Compound, Space group, Functional, Remark, Result
Hf17.3Al9.8Ta6.8O66.2 glass, -, r2SCAN+rVV10, a learned potential made the glass; this method failed its lab check; its conductivities tend to be low, kAF (T = 100 K) 0.365 W/mK; kAF (T = 150 K) 0.508 W/mK; kAF (T = 200 K) 0.620 W/mK; kAF (T = 250 K) 0.705 W/mK; kAF (T = 400 K) 0.851 W/mK; kAF (T = 500 K) 0.900 W/mK
Sr3NiIn3Ge2, P-62m, DFT (r2SCAN), -, "CIELAB lightness 79; CIELAB a* (+ red, − green) 1; CIELAB b* 6; C* value in CIELAB color space 6"
Cs2NaTlF6, Fm-3m, GAM, -, atomic volume 19 Å³ per atom
C14H9BrO3S, P21, r2SCAN+rVV10, -, magnitude of CQ(Br) 567 MHz; highest Br NQR frequency 284 MHz
Eu3B2S6, C2/c, DFT (r2SCAN), -, depth of the opposite-spin VBM below the overall VBM 2.02 eV; absolute difference between majority- and minority-spin CBM energies 0.57 eV
SrLu2F8, C2/m, DFT (r2SCAN), has imaginary modes, largest imaginary phonon frequency -30 cm-1; max. phonon frequency 513 cm-1; frequency of the uppermost LO branch as q → 0 501 cm-1
PbGa2O4, Ama2, r2SCAN+rVV10, -, shear modulus G 35 GPa; Young modulus 90 GPa
glassy WCoZrSi (atomic ratio W:Co:Zr:Si = 68:12:8:12), -, DFT (r2SCAN), a learned potential made the glass, "cv (harmonic, 100 K) 0.113 kJ/(kg K); cv (harmonic, 150 K) 0.140 kJ/(kg K); cv (harmonic, 200 K) 0.153 kJ/(kg K); cv (harmonic, 250 K) 0.160 kJ/(kg K); cv (harmonic, 300 K) 0.164 kJ/(kg K); cv (harmonic, 400 K) 0.168 kJ/(kg K)"